Simulation summary

Calculations on a (0001)-oriented rhombohedral NaAsF₆ surface (outermost layer half a plane of Na, subsurface 3 F) with r2SCAN yield an E_surf of 0.28 J/m².